formula	symmetry	case	theory	remark	surface energy per unit area [J/m²]
α-cristobalite GeO2(001) surface	-	top layer O, then Ge	DFT (r2SCAN)	-	1.75
KHgSn	C2/m	(010) surface	r2SCAN+rVV10	-	0.48
TaPt(001) surface	Pmma	9.9 Å film	EAM (force field)	doubtful: the cells may differ in a second way, such as a distortion that only some of them made, so their differences needn't come from the stated change	2.41
K2GeH2(10-1) surface	P21/m	-	DFT (r2SCAN)	-	0.30